Computed values

AuRaSeF [P4/nmm, #129] was studied in HSE06, where its unit-cell volume (8 atoms) equals 188.3 Å³.
Within rev-vdW-DF2, BSF [R3m, #160] is found to have a unit-cell volume (hexagonal axes, 9 atoms) of 124.1 Å³.
Within r2SCAN, La3Pd4Si4 [Immm] is found to have a unit-cell volume of 451.2 Å³ and a number of atoms in the cell of 22.
Mg4SrS5 [C2/m, #12] was studied in MACE-MPA-0 (machine-learned potential), where its unit-cell volume equals 396.1 Å³ and its number of formula units Z equals 2.
Within HSE06, Al3In2P2Sb3 [R3m, #160] is found to have a unit-cell volume (hexagonal axes) of 832.0 Å³, a number of formula units Z of 3 and a volume per atom of 27.73 Å³.
Within r2SCAN+rVV10, Ca5GeAs2 [Cmcm, #63] is found to have a unit-cell volume of 855.0 Å³, a number of formula units Z of 4 and a volume per atom of 26.72 Å³.
VNb8CrO7 [P4/mmm, #123] was studied in r2SCAN, where its unit-cell volume (Z = 1) equals 214.5 Å³.
Within revPBE, ZnTi3 [Pm-3m, #221] is found to have a unit-cell volume of 66.27 Å³, a number of formula units Z of 1 and a volume per atom of 16.57 Å³.
rock-salt YS [Fm-3m] was studied in r2SCAN, where its unit-cell volume equals 168.7 Å³ and its number of atoms in the cell equals 8.
Within PBEsol, MoZrCN [P-6, #174] is found to have a unit-cell volume of 142.7 Å³ and a number of formula units Z of 3.
Within HISS, Sc4W3S [Cmmm] is found to have a unit-cell volume (Z = 2) of 305.9 Å³.
PbBaI [R-3m, #166] was studied in r2SCAN+D3(BJ), where its unit-cell volume (hexagonal axes) equals 787.5 Å³, its number of atoms in the cell equals 18 and its volume per atom equals 43.75 Å³.
Within EAM (force field), Al2NiCo [P4/mmm, #123] is found to have a unit-cell volume (Z = 1) of 52.75 Å³.
Within r2SCAN, MnLu2S4 thiospinel is found to have a unit-cell volume of 1295 Å³ and a number of atoms in the cell of 56.
Within r2SCAN, ZrPdSi [P-62m] is found to have a unit-cell volume (Z = 3) of 148.4 Å³.
RbAgH2Cl4 [I222] was studied in MACE-MPA-0 (machine-learned potential), where its unit-cell volume (16 atoms) equals 416.1 Å³.
Within HSE06, Ni2Y2Te [P-6m2, #187] is found to have a unit-cell volume of 111.2 Å³, a number of atoms in the cell of 5 and a volume per atom of 22.24 Å³.
In9Co2K [P6/mmm, #191] was studied in r2SCAN, where its unit-cell volume (12 atoms) equals 280.7 Å³.
Rh2GaO6 [P42/mnm, #136] was studied in r2SCAN, where its unit-cell volume (Z = 2) equals 184.3 Å³.
Al2MgSe4 [I-4, #82] was studied in r2SCAN+rVV10, where its unit-cell volume equals 351.7 Å³ and its number of atoms in the cell equals 14.
Within r2SCAN, NiCu3N [Pm-3m] is found to have a unit-cell volume (5 atoms) of 53.75 Å³.
Within PBE, Al8FeBa5 [C2/m, #12] is found to have a unit-cell volume (Z = 2) of 768.6 Å³ and a volume per atom of 27.45 Å³.
Within SevenNet-l3i5+D3(BJ) (machine-learned potential), MgSn5O6 [Cm] is found to have a unit-cell volume (Z = 2) of 419.7 Å³.
Within r2SCAN+U, Ta4Ni3Ba8O24 [R-3m, #166] is found to have a unit-cell volume (hexagonal axes) of 1670 Å³ and a number of atoms in the cell of 117.
Within r2SCAN+U, W8ScLu7O32 [C2, #5] is found to have a unit-cell volume (Z = 2) of 1121 Å³.
Within LDA, alpha-lithium nitride is found to have a unit-cell volume (Z = 1) of 41.17 Å³.
Within r2SCAN, InPtPd2 [P4/mmm, #123] is found to have a unit-cell volume (Z = 1) of 64.16 Å³.
Within BEEF-vdW, Mo3SnS6Te2 [P3m1, #156] is found to have a unit-cell volume (Z = 1) of 267.5 Å³ and a volume per atom of 22.29 Å³.
Ti2Bi2La2O3 [I4/mmm, #139] was studied in r2SCAN, where its unit-cell volume equals 364.9 Å³ and its number of atoms in the cell equals 18.
Within r2SCAN, Al2AgZn3 [Pm, #6] (remark: doubtful: it relaxed to a cell whose proportions differ from the given one's by over 8%) is found to have a unit-cell volume of 94.16 Å³ and a number of atoms in the cell of 6.
Within PBE+U, CrCsGeO4 [Pna21, #33] is found to have a unit-cell volume of 524.7 Å³ and a number of formula units Z of 4.
Within r2SCAN, Mg2Ge2C2SeS [Fmm2, #42] is found to have a unit-cell volume (32 atoms) of 555.8 Å³ and a volume per atom of 17.37 Å³.